Calculations on Ca8MgRh2 in C2/m with r²SCAN yield a volume-normalised absorption cross-section of a small spherical particle in water over 400–700 nm of 39 μm²/μm³ and a volume-normalised absorption cross-section of a small spherical particle in water over 700–1350 nm of 7.2 μm²/μm³.
With r²SCAN, we obtain for Ti2Nb5Ru in Pbam, no. 55 a volume-normalised absorption cross-section of a small spherical particle in water over 400–700 nm of 12 μm²/μm³ and a volume-normalised absorption cross-section of a small spherical particle in water over 700–1350 nm of 4.0 μm²/μm³.
Calculations on Y4SiCSb in Cmcm, no. 63 with r²SCAN yield a volume-normalised absorption cross-section of a small spherical particle in water over 400–700 nm of 14 μm²/μm³ and a volume-normalised absorption cross-section of a small spherical particle in water over 700–1350 nm of 7.8 μm²/μm³.
Calculations on LaCoNiAs2 in P4/nmm, no. 129 with r²SCAN yield a volume-normalised absorption cross-section of a small spherical particle in water over 400–700 nm of 15 μm²/μm³ and a volume-normalised absorption cross-section of a small spherical particle in water over 700–1350 nm of 7.7 μm²/μm³.